{"compound": "TaVO₅", "space_group": "P2₁/m", "method": "PBEsol", "unit cell volume (Z = 2) [Å³]": 179.6}